With r²SCAN, we obtain for GdPd2S (space group Cmcm) a volume of 18.9 Å³ per atom.